DFT results

r2SCAN run on ZnHgMg₂Te₄ in Pm finished: volume of the unit cell = 262.3 Å³, number of formula units Z = 1
MACE-MPA-0 (machine-learned potential) run on Sn₂GeSi₇ in R3m finished: conventional cell volume (hexagonal axes) = 705.9 Å³, number of atoms in the cell = 30
r2SCAN run on Be2PAt in I-42d finished: conventional cell volume = 335.2 Å³, number of atoms in the cell = 16
r2SCAN+U run on V₁₂NiSr₃O₃₂ in Cm finished: volume of the conventional unit cell (Z = 2) = 1294 Å³
r2SCAN+SOC run on CoSi in P2₁/c finished: volume of the unit cell = 84.37 Å³, number of atoms in the cell = 8, volume per atom = 10.55 Å³
PBE run on GeSc₂SeTe₃ in Imm2 finished: unit cell volume = 390.7 Å³, number of formula units Z = 2, volume per atom = 27.91 Å³
WC run on InC in P6₃/mmc finished: unit cell volume = 63.92 Å³, number of atoms in the cell = 4
PBE run on LaS in Immm finished: conventional cell volume = 102.4 Å³, number of atoms in the cell = 4
PET-OMat-S (machine-learned potential) run on Nb2ZrTiO8 in Pmm2 finished: unit-cell volume = 131.1 Å³, number of atoms in the cell = 12, volume per atom = 10.93 Å³
HSE06+D3 run on AlOCl in Pca21 finished: conventional cell volume (Z = 4) = 229.3 Å³, volume per atom = 19.11 Å³
HSE06 run on Pt₃YGe in P4mm finished: volume of the unit cell (5 atoms) = 92.78 Å³
r2SCAN run on Co₂Ru₂YLaB₄ in C222 finished: cell volume V (Z = 2) = 278.3 Å³, volume per atom = 13.92 Å³